{"formula": "monoclinic TiInAl2N4", "sg": "Pm, No. 6", "xc": "r2SCAN", "unit cell volume (8 atoms) [Å³]": 97.67}
{"formula": "cubic V6RhGa", "sg": "Pm-3, No. 200", "xc": "PBEsol", "unit cell volume (8 atoms) [Å³]": 105.1}
{"formula": "Cd2SiO4", "sg": "Pbam", "xc": "PBE", "volume of the unit cell (14 atoms) [Å³]": 157.7}
{"formula": "trigonal RuNi2Si6", "sg": "P-3m1, No. 164", "xc": "PBEsol", "unit cell volume [Å³]": 122.4, "number of formula units Z": 1}
{"formula": "tetragonal Y3AgGa2", "sg": "P4/mmm, No. 123", "xc": "r2SCAN+D3(BJ)", "volume of the conventional unit cell (Z = 1) [Å³]": 136.2, "volume per atom [Å³]": 22.69}
{"formula": "Sc2Si3", "sg": "Immm", "xc": "PET-MAD-S 1.6 (machine-learned potential)", "volume of the conventional unit cell (10 atoms) [Å³]": 171.0, "volume per atom [Å³]": 17.10}
{"formula": "HfAuAl", "sg": "Amm2", "xc": "PBEsol", "remark": "doubtful: it relaxed to a cell whose proportions differ from the given one's by over 8%", "unit cell volume (6 atoms) [Å³]": 106.2}
{"formula": "cubic TaRuNi4", "sg": "F-43m, No. 216", "xc": "PBEsol", "unit cell volume [Å³]": 283.5, "number of atoms in the cell": 24}
{"formula": "monoclinic CoPO4 (cobalt(III) phosphate)", "sg": "Cc, No. 9", "xc": "r2SCAN+U+rVV10", "cell volume (Z = 4) [Å³]": 355.4}
{"formula": "PbCdSn2Se4", "sg": "C2/m", "xc": "r2SCAN", "volume of the conventional unit cell [Å³]": 431.7, "number of atoms in the cell": 16}
{"formula": "cubic calcium ruthenium trioxide", "sg": "Pm-3m, No. 221", "xc": "r2SCAN", "remark": "not the ground state", "unit cell volume [Å³]": 59.30, "number of atoms in the cell": 5, "volume per atom [Å³]": 11.86}
{"formula": "tetragonal ZrRuCu2", "sg": "P4/mmm, No. 123", "xc": "r2SCAN+SOC", "volume of the conventional unit cell [Å³]": 57.53, "number of atoms in the cell": 4}
{"formula": "triclinic CsIn(HPO4)2", "sg": "P-1, No. 2", "xc": "r2SCAN", "unit cell volume [Å³]": 553.1, "number of atoms in the cell": 42}
{"formula": "trigonal HfZrTaN3", "sg": "P3m1, No. 156", "xc": "SevenNet-l3i5 (machine-learned potential)", "unit-cell volume [Å³]": 69.28, "number of atoms in the cell": 6, "volume per atom [Å³]": 11.55}
{"formula": "trigonal KBiS2 (potassium bismuth disulfide)", "sg": "P-3m1, No. 164", "xc": "PET-OMAD-S+D3(BJ) (machine-learned potential)", "volume of the unit cell (Z = 1) [Å³]": 102.6}
{"formula": "SO2", "sg": "P41212", "xc": "SevenNet-0 (machine-learned potential)", "volume of the unit cell [Å³]": 255.3, "number of formula units Z": 4, "volume per atom [Å³]": 21.28}
{"formula": "rhombohedral NaLiTaNbS6", "sg": "R3, No. 146", "xc": "PBEsol", "conventional cell volume (hexagonal axes) [Å³]": 598.8, "number of formula units Z": 3}
{"formula": "rhombohedral ordered Si0.125Ge0.875", "sg": "R3, No. 146", "xc": "PBE", "unit cell volume (hexagonal axes) [Å³]": 515.1, "number of atoms in the cell": 24}
{"formula": "cubic Cs2LiLuCl6", "sg": "Fm-3m, No. 225", "xc": "WC", "unit-cell volume (40 atoms) [Å³]": 1098, "volume per atom [Å³]": 27.46}
{"formula": "monoclinic Ni2GaS3", "sg": "Cc, No. 9", "xc": "r2SCAN", "cell volume [Å³]": 407.1, "number of atoms in the cell": 24}
{"formula": "monoclinic CaTe2O5", "sg": "P21/c, No. 14", "xc": "r2SCAN+D4", "unit cell volume [Å³]": 534.1, "number of atoms in the cell": 32}
{"formula": "cubic CoAl (cobalt monoaluminide)", "sg": "P213, No. 198", "xc": "r2SCAN", "volume of the unit cell (Z = 4) [Å³]": 94.08, "volume per atom [Å³]": 11.76}
{"formula": "tetragonal TiPd5Hg2", "sg": "P4/mmm, No. 123", "xc": "PBEsol", "unit cell volume [Å³]": 125.6, "number of formula units Z": 1}
{"formula": "TlFe2Se2", "sg": "I4/mmm", "xc": "r2SCAN", "conventional cell volume [Å³]": 216.8, "number of atoms in the cell": 10, "volume per atom [Å³]": 21.68}
{"formula": "palmierite-type strontium orthophosphate", "xc": "MS2", "cell volume (hexagonal axes, 39 atoms) [Å³]": 497.2}
{"formula": "tetragonal WPt", "sg": "P4/mmm, No. 123", "xc": "PBE", "volume of the unit cell [Å³]": 31.16, "number of atoms in the cell": 2, "volume per atom [Å³]": 15.58}
{"formula": "NaCu2Ga3", "sg": "Cmcm", "xc": "r2SCAN", "unit cell volume [Å³]": 409.0, "number of atoms in the cell": 24}
{"formula": "tetragonal LiInO2 (lithium indate)", "sg": "I41/amd, No. 141", "xc": "PBEsol+D3(BJ)", "unit cell volume [Å³]": 171.3, "number of atoms in the cell": 16}
{"formula": "trigonal Ga2AlBN4", "sg": "P3m1, No. 156", "xc": "PBEsol", "volume of the unit cell (8 atoms) [Å³]": 78.43, "volume per atom [Å³]": 9.804}
{"formula": "Bi2O2Se", "sg": "I4/mmm", "xc": "AM05", "volume of the conventional unit cell [Å³]": 182.8, "number of atoms in the cell": 10}
{"formula": "alpha-calcium silicon nitride", "xc": "r2SCAN", "volume of the conventional unit cell (Z = 16) [Å³]": 770.6}
{"formula": "orthorhombic CrO3 (chromium(VI) oxide)", "sg": "Ama2, No. 40", "xc": "PBE+D3(BJ)", "cell volume V [Å³]": 233.1, "number of atoms in the cell": 16}